Task: estimate the HSE06 hybrid DFT result for C12H12Br3N2Sb (space group P-1).
Answer: computed band gap 3.36 eV

Q: What does r2SCAN meta-GGA give for alpha-Zr(SO4)2?
A: The computed smallest direct gap is 4.30 eV.

Q: What does r2SCAN shifted to the HSE06 gap give for Tb2GeTaN5 (space group Cmc21) (remark: 4f levels left out)?
A: The computed absorption onset energy minus bandgap is 0.50 eV, the photon energy at which the direct absorption coefficient reaches 10 μm⁻¹ is 2.69 eV, the coefficient of direct absorption for 589 nm light is 4.9 per μm and the ideal solar cell efficiency for a 0.5 μm thick absorber with direct absorption only is 20.1 %.

Task: estimate the r2SCAN meta-GGA result for Mg3CoPt12 (space group P4/mmm).
Answer: size of the spin moment per cobalt atom with spin-orbit interaction included 2.34 μ_B

Task: estimate the r2SCAN+U result for the (110) surface of K2NaNiF6 (space group I4/mmm) (ending in half a plane of K over F).
Answer: computed band gap energy at the crystal face 0.99 eV

Q: What does r2SCAN meta-GGA give for ScZr5N6 (space group C2/m)?
A: The bare plasma frequency ω_pl is 6.49 eV, the rms band velocity at the Fermi level is 8.20 ×10⁵ m/s, the resistivity–mean free path product (ρλ) is 10.1 ×10⁻¹⁶ Ω m², the minimum plasma frequency is 5.88 eV, the largest principal plasma frequency is 7.05 eV and the ρ × λ (best axis) is 8.73 ×10⁻¹⁶ Ω m².

Q: What does r2SCAN meta-GGA give for NaWO3 (space group Pm-3m)?
A: The relative mass increase Δm/m_0 for the first Mg uptake step is 2.4 %.

Q: What does r2SCAN+rVV10 give for rhombohedral NaBiO3 (0001) grown on cubic AlAs (110)?
A: The ideal work of separation (W_sep) is 1.47 J m-2, the minimum atom–atom distance between film and substrate is 1.71 Å and the interface dipole (ID) is -0.69 eV.

Q: What does r2SCAN+SOC give for electron transport in Ca2InVO6 (space group P2_1/c)?
A: The Seebeck coefficient S at T = 900 K and doping concentration 1e+18 cm⁻³ is -870 uV/K, the Seebeck coefficient S at T = 900 K and doping concentration 1e+19 cm⁻³ is -672 uV/K, the Seebeck coefficient S at T = 900 K and doping concentration 1e+20 cm⁻³ is -474 uV/K and the Seebeck coefficient S at T = 900 K and doping concentration 1e+21 cm⁻³ is -278 uV/K.

Task: estimate the r2SCAN shifted to the HSE06 gap result for Pm4N2S3 (space group C2/m) (remark: 4f levels left out).
Answer: computed absorption onset energy minus bandgap 0.88 eV, photon energy at which the direct absorption coefficient reaches 10 μm⁻¹ 3.37 eV, coefficient of direct absorption for 589 nm light 0.00 per μm and ideal solar cell efficiency for a 0.5 μm thick absorber with direct absorption only 7.6 %

Q: What does r2SCAN meta-GGA give for Sc5ZrAs6 (space group C2/m)?
A: The average interband ε₂ between 800 and 2500 nm is 7.6.

Q: What does r2SCAN meta-GGA give for Sc3Ag2Al4 (space group C2/m)?
A: The optical dielectric constant (real part, 633 nm) is -2.7 and the dielectric loss factor ε″ at 633 nm wavelength is 14.